Calculated properties

We ran r2SCAN meta-GGA on Ni2Zr2Si3 (C2/m, no. 12) (remark: the crystal is unstable) and found that its energy released on reaction with solid Cu is 1.68 eV per Cu atom.